Formula	Space group	Case	Method	Remark	Result
P63/mmc Ru(10-11) on P63mc MoN(11-20)	-	-	r²SCAN+rVV10	-	ideal work of separation 4.83 J m-2; minimum interfacial distance 2.00 angstrom; work function difference (Ru minus MoN) 0.866 eV
C10H5BrCl2N2	P2_1, #4	-	r²SCAN+rVV10	-	electron occupation of the 4p subshell per bromine atom 5.0; centroid of the occupied Br 4p PDOS (E_VBM = 0) -2.07 eV; electron occupation of the 3p subshell per chlorine atom 5.0; centroid of the occupied Cl 3p PDOS (E_VBM = 0) -2.71 eV
Sr2CuO2Cl	R-3m, #166	-	DFT (r2SCAN)	-	stiffness coefficient c11 89.5 GPa; stiffness coefficient c12 45.6 GPa; stiffness coefficient c13 36.2 GPa; stiffness coefficient c33 86.6 GPa; stiffness coefficient c44 17.6 GPa; stiffness coefficient c14 4.4 GPa
VNCl4	P-1, #2	-	r²SCAN+U+rVV10	-	shear modulus of elasticity 7.4 GPa; elastic modulus (E) 18.9 GPa; Poisson's ratio σ 0.28; calculated density 2.56 g/cm^3; bulk modulus of elasticity 12.6 GPa; A^U 5.0
NaOsAsO6	C2, #5	-	r²SCAN shifted to the HSE06 gap	-	theoretical onset energy in excess of the band gap E_g 0.04 eV; direct-transition absorption onset at α = 10 × 10⁴ cm⁻¹ 1.93 eV; direct absorption coefficient at 589 nm 38 per μm; photovoltaic efficiency limit of a 0.5 μm film from direct optical transitions 23.8 %
Cs2CeSc2S6	C2/m	-	hybrid DFT (HSE06)	-	theoretical smallest valence-to-conduction band separation at the same k-point 2.57 eV; theoretical band gap with SOC 2.37 eV
α-BaZn2As2	Pnma, #62	missing arsenic atom, site 4c at 0.35 0.25 0.04	r²SCAN with HSE06 band edges	further charges may be stable	charge-state transition level (+/-) referenced to the VBM 0.59 eV; charge-state transition level (+/-) under the CBM 0.19 eV; charge-state transition level (-/2-) referenced to the VBM 0.62 eV; charge-state transition level (-/2-) under the CBM 0.16 eV
Ti3AlC4	Pm-3m, #221	-	DFT (r2SCAN)	-	(1/ρ)(dρ/dT) at 300 K 0.50 % per K; electrical resistivity at 77 K 0.77 μΩ cm; electrical resistivity ρ at 300 K of a 8 nm wire oriented along the most favourable of the three axes 29 μΩ cm; current-weighted electron mean free path at 300 K 8.1 nm; Drude relaxation time at 300 K 13 fs; electronic thermal conductivity κ_e at 300 K estimated using the Wiedemann-Franz law 43 W/(m K)
Mn3Au7	C2/m, #12	-	DFT (r2SCAN)	-	free-carrier plasma frequency 4.47 eV; rms band velocity at the Fermi level 5.87 ×10⁵ m/s; ρλ 15.5 ×10⁻¹⁶ Ω m²; lowest plasma frequency ω_p 3.82 eV; largest intraband plasma frequency 4.76 eV; ρ × λ (best axis) 13.8 ×10⁻¹⁶ Ω m²
MoTe2(0001) [P6_3/mmc] covered by BaMg2Bi2(10-11) [P-3m1], coincidence cell 2	-	-	r²SCAN+rVV10	-	ideal work of separation 0.390 J m-2; minimum interfacial distance 2.98 angstrom; interfacial dipole shift -0.396 eV
Sm-123 (samarium barium copper oxide)	-	(010)-oriented surface, Cu3O4-terminated, with Ba2SmO3 beneath	DFT (r2SCAN)	-	WF 6.2 eV
CaGeN2(100) [I-42d] covered by PrOI(001) [P4/nmm]	-	-	r²SCAN+rVV10	-	ideal work of separation 0.25 J m-2; minimum interfacial distance 3.15 angstrom; interfacial dipole shift -0.38 eV
K4VBr6	R-3c, #167	-	r²SCAN+U+rVV10	-	theoretical energy gap 3.3 eV
PdS(110) [P4_2/m]/RuSi(110) [P2_13] heterojunction	-	-	r²SCAN+rVV10 with HSE06 band edges	-	valence band lineup (PdS measured from RuSi) -0.71 eV; conduction band lineup (PdS measured from RuSi) -0.53 eV
Tl4Y3BiTe8	R-3m	-	r²SCAN+rVV10	-	energy above the convex hull 5 meV atom⁻¹; atomisation energy per atom 3.83 eV/atom; calculated density 6.98 g/cm^3; formation enthalpy with spin-orbit coupling -0.961 eV/atom; DOS(E_F) (with SOC) 0.02 per eV per atom
Zr12TaIn3	P4/mmm, #123	-	DFT (r2SCAN)	-	spectral width of the hyperbolic regime 0.00 eV; absorptive part ε_2 of the interband dielectric function averaged from 800 to 2500 nm 53